Calculated properties

Tl4SiSe4 (C2/c) by r²SCAN+rVV10 => distance to the next valence band 0.00 eV
MnCo (Imma) by DFT (r2SCAN) => bulk modulus 139 GPa
PdCrO2 (R-3m) by DFT (r2SCAN) => cohesive energy 5.00 eV per atom
epsilon-HfH2 (I4/mmm) by DFT (r2SCAN) => field gradient Vzz (Hf) -3.29 ×10²¹ V/m², field gradient's asymmetry (Hf) 0.00, quadrupole coupling size (Hf) 268 MHz, highest NQR line (Hf) 57.5 MHz, field gradient Vzz (H) 0.00 ×10²¹ V/m²
SrS2 (I4/mcm) by r²SCAN shifted to the HSE06 gap => refractive index at 589 nm (across c) 2.42, refractive index at 589 nm (along c) 2.14
Zn3Sr3Si2 (Cmcm) by DFT (r2SCAN) => absorption of a small sphere in water (400 to 700 nm) 21 μm²/μm³, absorption of a small sphere in water (700 to 1350 nm) 6.1 μm²/μm³
AgYCaTe2S (Cmcm) by r²SCAN+rVV10 => formation energy -1.48 eV/atom
Ni4CaSi2 (I4/mcm), (101) face, 10.1-Å-thick slab by DFT (r2SCAN) (remark: doubtful: the cells may differ in a second way, such as a distortion that only some of them made, so their differences needn't come from the stated change) => density of states within about 0.2 eV of the Fermi level 0.541 states/eV per atom
IrBa6S2Br3 (C2/m) by r²SCAN+rVV10 => electrons per atom (filled shells, Br 4p) 5.8, band centre from the Fermi level (filled shells, Br 4p) -6.09 eV
CaZn6Si2 (P4/mmm) by DFT (r2SCAN) => formation energy -0.14 eV/atom
anorpiment (As2S3) (P-1), arsenic-on-sulfur antisite defect (As_S), crystallographic site 2i, (x, y, z) = (0.5, 0.12, 0.76) by r²SCAN+rVV10 with HSE06 band edges => emission width at 300 K (hole capture at charge -1) 0.38 eV
Ga2PdNi5 (Pbam) by DFT (r2SCAN) => field gradient Vzz (Pd) -7.23 ×10²¹ V/m², field gradient's asymmetry (Pd) 0.22, quadrupole coupling size (Pd) 115 MHz, highest NQR line (Pd) 34.3 MHz, field gradient Vzz (Ga) 0.68 ×10²¹ V/m², field gradient's asymmetry (Ga) 0.79
NiRuIrPt (P4mm) by DFT (r2SCAN) => mean interband ε2 from 800 to 2500 nm 102
MoLaN3 (Pmc21) by r²SCAN+SOC => calculated band gap 1.26 eV
Li3IBr2 (Cc) by hybrid DFT (HSE06) => calculated least direct gap 5.55 eV, calculated band gap with spin-orbit coupling 5.31 eV, calculated least direct gap with spin-orbit coupling 5.31 eV
ZnLiRbS2 (I-4m2) by hybrid DFT (HSE06) => calculated band gap 3.73 eV